{"compound": "amorphous Hf0.54Sc0.46O1.77", "method": "r2SCAN+rVV10", "remark": "a learned potential made the glass", "constant-volume specific heat (harmonic approximation, 500 K) [J/(g K)]": 0.424, "constant-volume specific heat (harmonic approximation, 600 K) [J/(g K)]": 0.438}
{"compound": "amorphous As0.41Te0.3Ge0.29", "method": "r2SCAN+rVV10", "remark": "a learned potential made the glass", "constant-volume specific heat (harmonic approximation, 500 K) [J/(g K)]": 0.272, "constant-volume specific heat (harmonic approximation, 600 K) [J/(g K)]": 0.274}
{"compound": "amorphous Zn0.42Sn0.31Ga0.22In0.05O1.45", "method": "r2SCAN+rVV10", "remark": "a learned potential made the glass", "constant-volume specific heat (harmonic approximation, 100 K) [J/(g K)]": 0.193, "constant-volume specific heat (harmonic approximation, 150 K) [J/(g K)]": 0.281, "constant-volume specific heat (harmonic approximation, 200 K) [J/(g K)]": 0.348, "constant-volume specific heat (harmonic approximation, 250 K) [J/(g K)]": 0.398, "constant-volume specific heat (harmonic approximation, 300 K) [J/(g K)]": 0.435, "constant-volume specific heat (harmonic approximation, 400 K) [J/(g K)]": 0.481}
{"compound": "amorphous Al0.62Hf0.38O1.69", "method": "r2SCAN+rVV10", "remark": "a learned potential made the glass", "constant-volume specific heat (harmonic approximation, 100 K) [J/(g K)]": 0.141, "constant-volume specific heat (harmonic approximation, 150 K) [J/(g K)]": 0.230, "constant-volume specific heat (harmonic approximation, 200 K) [J/(g K)]": 0.306, "constant-volume specific heat (harmonic approximation, 250 K) [J/(g K)]": 0.368, "constant-volume specific heat (harmonic approximation, 300 K) [J/(g K)]": 0.415, "constant-volume specific heat (harmonic approximation, 400 K) [J/(g K)]": 0.478}
{"compound": "amorphous Te0.36Sb0.27As0.22Sn0.15", "method": "r2SCAN+rVV10", "remark": "a learned potential made the glass", "constant-volume specific heat (harmonic approximation, 100 K) [J/(g K)]": 0.180, "constant-volume specific heat (harmonic approximation, 150 K) [J/(g K)]": 0.200, "constant-volume specific heat (harmonic approximation, 200 K) [J/(g K)]": 0.208, "constant-volume specific heat (harmonic approximation, 250 K) [J/(g K)]": 0.213, "constant-volume specific heat (harmonic approximation, 300 K) [J/(g K)]": 0.215, "constant-volume specific heat (harmonic approximation, 400 K) [J/(g K)]": 0.217}
{"compound": "amorphous Si87Ge13 oxide", "method": "r2SCAN+rVV10", "remark": "a learned potential made the glass; the cells have voids", "constant-volume specific heat (harmonic approximation, 500 K) [J/(g K)]": 0.895, "constant-volume specific heat (harmonic approximation, 600 K) [J/(g K)]": 0.954}
{"compound": "amorphous In0.61Mg0.2Zn0.19O1.31", "method": "r2SCAN+rVV10", "remark": "a learned potential made the glass", "constant-volume specific heat (harmonic approximation, 500 K) [J/(g K)]": 0.484, "constant-volume specific heat (harmonic approximation, 600 K) [J/(g K)]": 0.498}
{"compound": "amorphous BCNH (atomic ratio B:C:N:H = 40:26:29:5, 2.965 g/cc)", "method": "r2SCAN+rVV10", "remark": "a learned potential made the glass; the glass is under strong stress", "constant-volume specific heat (harmonic approximation, 500 K) [J/(g K)]": 1.35, "constant-volume specific heat (harmonic approximation, 600 K) [J/(g K)]": 1.53}
{"compound": "amorphous Zr0.64Ta0.36O2.18", "method": "r2SCAN+rVV10", "remark": "a learned potential made the glass", "constant-volume specific heat (harmonic approximation, 500 K) [J/(g K)]": 0.445, "constant-volume specific heat (harmonic approximation, 600 K) [J/(g K)]": 0.461}
{"compound": "Fe0.73B0.22Si0.05 glass", "method": "r2SCAN", "remark": "a learned potential made the glass", "constant-volume specific heat (harmonic approximation, 500 K) [J/(g K)]": 0.523, "constant-volume specific heat (harmonic approximation, 600 K) [J/(g K)]": 0.534}
{"compound": "amorphous Te-As (10 at.% As, balance Te)", "method": "r2SCAN+rVV10", "remark": "a learned potential made the glass", "constant-volume specific heat (harmonic approximation, 500 K) [J/(g K)]": 0.202, "constant-volume specific heat (harmonic approximation, 600 K) [J/(g K)]": 0.203}
{"compound": "amorphous Fe68B14Ga12Zr6", "method": "r2SCAN", "remark": "a learned potential made the glass", "constant-volume specific heat (harmonic approximation, 500 K) [J/(g K)]": 0.446, "constant-volume specific heat (harmonic approximation, 600 K) [J/(g K)]": 0.452}
{"compound": "amorphous Si-N (27 at.% N, balance Si, 2.443 g/cc)", "method": "r2SCAN+rVV10", "remark": "a learned potential made the glass", "constant-volume specific heat (harmonic approximation, 100 K) [J/(g K)]": 0.245, "constant-volume specific heat (harmonic approximation, 150 K) [J/(g K)]": 0.412, "constant-volume specific heat (harmonic approximation, 200 K) [J/(g K)]": 0.544, "constant-volume specific heat (harmonic approximation, 250 K) [J/(g K)]": 0.645, "constant-volume specific heat (harmonic approximation, 300 K) [J/(g K)]": 0.721, "constant-volume specific heat (harmonic approximation, 400 K) [J/(g K)]": 0.823}
{"compound": "amorphous Nb0.61La0.17Ti0.12Si0.1O2.22", "method": "r2SCAN+rVV10", "remark": "a learned potential made the glass", "constant-volume specific heat (harmonic approximation, 100 K) [J/(g K)]": 0.200, "constant-volume specific heat (harmonic approximation, 150 K) [J/(g K)]": 0.299, "constant-volume specific heat (harmonic approximation, 200 K) [J/(g K)]": 0.375, "constant-volume specific heat (harmonic approximation, 250 K) [J/(g K)]": 0.432, "constant-volume specific heat (harmonic approximation, 300 K) [J/(g K)]": 0.476, "constant-volume specific heat (harmonic approximation, 400 K) [J/(g K)]": 0.533}
{"compound": "amorphous Hf0.7Si0.3Ox", "method": "r2SCAN+rVV10", "remark": "a learned potential made the glass", "constant-volume specific heat (harmonic approximation, 500 K) [J/(g K)]": 0.389, "constant-volume specific heat (harmonic approximation, 600 K) [J/(g K)]": 0.405}
{"compound": "amorphous Ta0.7Ti0.3O2.35", "method": "r2SCAN+rVV10", "remark": "a learned potential made the glass", "constant-volume specific heat (harmonic approximation, 500 K) [J/(g K)]": 0.410, "constant-volume specific heat (harmonic approximation, 600 K) [J/(g K)]": 0.426}
{"compound": "amorphous Pb0.5Ba0.35Bi0.15O1.07", "method": "r2SCAN+rVV10", "remark": "a learned potential made the glass", "constant-volume specific heat (harmonic approximation, 100 K) [J/(g K)]": 0.145, "constant-volume specific heat (harmonic approximation, 150 K) [J/(g K)]": 0.181, "constant-volume specific heat (harmonic approximation, 200 K) [J/(g K)]": 0.204, "constant-volume specific heat (harmonic approximation, 250 K) [J/(g K)]": 0.219, "constant-volume specific heat (harmonic approximation, 300 K) [J/(g K)]": 0.229, "constant-volume specific heat (harmonic approximation, 400 K) [J/(g K)]": 0.241}
{"compound": "amorphous La55Al40Ta5 oxide", "method": "r2SCAN+rVV10", "remark": "a learned potential made the glass", "constant-volume specific heat (harmonic approximation, 100 K) [J/(g K)]": 0.181, "constant-volume specific heat (harmonic approximation, 150 K) [J/(g K)]": 0.261, "constant-volume specific heat (harmonic approximation, 200 K) [J/(g K)]": 0.322, "constant-volume specific heat (harmonic approximation, 250 K) [J/(g K)]": 0.367, "constant-volume specific heat (harmonic approximation, 300 K) [J/(g K)]": 0.400, "constant-volume specific heat (harmonic approximation, 400 K) [J/(g K)]": 0.443}
{"compound": "amorphous In0.91Si0.09O1.54", "method": "r2SCAN+rVV10", "remark": "a learned potential made the glass", "constant-volume specific heat (harmonic approximation, 100 K) [J/(g K)]": 0.170, "constant-volume specific heat (harmonic approximation, 150 K) [J/(g K)]": 0.245, "constant-volume specific heat (harmonic approximation, 200 K) [J/(g K)]": 0.302, "constant-volume specific heat (harmonic approximation, 250 K) [J/(g K)]": 0.343, "constant-volume specific heat (harmonic approximation, 300 K) [J/(g K)]": 0.373, "constant-volume specific heat (harmonic approximation, 400 K) [J/(g K)]": 0.412}
{"compound": "amorphous Ta0.35La0.34Hf0.31O2", "method": "r2SCAN+rVV10", "remark": "a learned potential made the glass", "constant-volume specific heat (harmonic approximation, 100 K) [J/(g K)]": 0.134, "constant-volume specific heat (harmonic approximation, 150 K) [J/(g K)]": 0.192, "constant-volume specific heat (harmonic approximation, 200 K) [J/(g K)]": 0.236, "constant-volume specific heat (harmonic approximation, 250 K) [J/(g K)]": 0.269, "constant-volume specific heat (harmonic approximation, 300 K) [J/(g K)]": 0.293, "constant-volume specific heat (harmonic approximation, 400 K) [J/(g K)]": 0.323}
{"compound": "amorphous Ta74Al16Zr10 oxide", "method": "r2SCAN+rVV10", "remark": "a learned potential made the glass", "constant-volume specific heat (harmonic approximation, 500 K) [J/(g K)]": 0.389, "constant-volume specific heat (harmonic approximation, 600 K) [J/(g K)]": 0.404}